DFT results

Compound	Symmetry	Functional	Result
InP	-	DFT (PBEsol)	unit-cell volume (8 atoms) 203.1 Å³; volume per atom 25.39 Å³
InAg3O2	No. 166	MACE-MPA-0 (machine-learned potential)	unit cell volume (hexagonal axes, 18 atoms) 353.2 Å³; volume per atom 19.62 Å³
NiCoO2	No. 166	DFT (PBE)	cell volume V (hexagonal axes, 12 atoms) 116.9 Å³
pyrite-type MgTe2	No. 205	r2SCAN meta-GGA	unit-cell volume (12 atoms) 355.6 Å³
KZr6AlSi9Te2	No. 115	r2SCAN+rVV10	unit cell volume 365.9 Å³; number of formula units Z 1
Na4US5	No. 87	r2SCAN meta-GGA	unit cell volume 444.0 Å³; number of atoms in the cell 20; volume per atom 22.20 Å³
NbI5	P-1	vdW-DF-cx	volume of the conventional unit cell 445.2 Å³; number of atoms in the cell 12
spinel CdAl2O4	-	DFT (PBEsol)	unit cell volume 591.3 Å³; number of atoms in the cell 56
Sn2Si3Ge5	R3m	PET-OMat-S (machine-learned potential)	cell volume V (hexagonal axes, 30 atoms) 749.3 Å³
Nb2NS	P63/mmc	r2SCAN+rVV10	volume of the unit cell (Z = 2) 109.1 Å³; volume per atom 13.64 Å³
Ca3PBr3	No. 221	DFT-LDA	unit cell volume 187.4 Å³; number of atoms in the cell 7
PbCd2Hg2Se5	I-4m2	DFT-LDA	cell volume 591.6 Å³; number of formula units Z 2; volume per atom 29.58 Å³
NaLiNb2O6	No. 146	DFT-LDA	conventional cell volume (hexagonal axes, 30 atoms) 343.7 Å³
Pt2Mg3	No. 164	AM05	cell volume V (Z = 1) 91.67 Å³
NbCo2Ag	No. 221	LAK	unit cell volume (16 atoms) 234.9 Å³
K2NaLiCu4Se4	No. 12	HSE06 hybrid DFT	cell volume 514.8 Å³; number of formula units Z 2
GeNi2O4	Fd-3m	PET-OMat-S (machine-learned potential)	cell volume V 575.0 Å³; number of formula units Z 8
MgNi2O3	Immm	HSE06 hybrid DFT	conventional cell volume 109.6 Å³; number of atoms in the cell 12
Ti2Ta3Nb2S2	I4/mmm	r2SCAN meta-GGA	cell volume 313.6 Å³; number of atoms in the cell 18
wurtzite CdS	P63mc	Stillinger-Weber (force field)	cell volume V 99.33 Å³; number of atoms in the cell 4; volume per atom 24.83 Å³
LaAlS2	No. 6	r2SCAN meta-GGA	volume of the conventional unit cell 89.68 Å³; number of formula units Z 1; volume per atom 22.42 Å³
HfTiNi6	No. 187	DFT (PBEsol)	cell volume (8 atoms) 94.76 Å³; volume per atom 11.85 Å³
PtGe3SSe3	Cm	PBEsol+U	volume of the conventional unit cell 353.2 Å³; number of atoms in the cell 16; volume per atom 22.08 Å³
CO2	P42/mnm	SevenNet-0+D3(BJ) (machine-learned potential)	conventional cell volume 86.30 Å³; number of atoms in the cell 6; volume per atom 14.38 Å³
Pb2ZrTiO6	No. 160	PBEsol+U	volume of the unit cell (hexagonal axes, 30 atoms) 399.5 Å³; volume per atom 13.32 Å³
CuGe3Se3Te	No. 123	MACE-MPA-0 (machine-learned potential)	unit cell volume (8 atoms) 177.9 Å³
Y3Ni8Pd	No. 160	r2SCAN meta-GGA	cell volume (hexagonal axes, Z = 3) 516.2 Å³
TiSe3	No. 63	GFN1-xTB (tight binding)	unit cell volume (Z = 4) 298.2 Å³; volume per atom 18.64 Å³
TaSiC2	No. 156	DFT (PBEsol)	unit cell volume (Z = 5) 243.5 Å³
Ti3Pd4Si4	No. 71	r2SCAN meta-GGA	cell volume 329.4 Å³; number of atoms in the cell 22; volume per atom 14.97 Å³
Hf3ZrO8	No. 38	optB88-vdW	unit cell volume 265.8 Å³; number of formula units Z 2; volume per atom 11.07 Å³
RbK2P	No. 225	r2SCAN+SOC	cell volume V (16 atoms) 509.4 Å³; volume per atom 31.84 Å³